First-principles data

- Sr3P4 [Fdd2, orthorhombic], (1 3 0) facet, outermost layer P, subsurface 3 P, from the bulk band edges: r2SCAN+rVV10 surface ionization potential (IP) 3.88 eV
- thulium oxyiodide [P4/nmm, tetragonal], oxygen self-interstitial (O_i): DFT-HSE06 (remark: further charges may be stable; 4f levels left out) transition level (0/−2) above Ev 2.58 eV, transition level (0/−2) below Ec 1.69 eV
- LaCoCuGa2 [P4/nmm, tetragonal]: DFT-r2SCAN electronic density of states at the Fermi level N(EF) 0.47 per eV per atom
- Li2Si3O7 [Pbcm], +1.6% uniaxial strain along [100], other dimensions held: r2SCAN+rVV10 energy relative to the unstrained structure 1.098 meV per atom, applied uniaxial stress (σ > 0 for tension) 1.839 GPa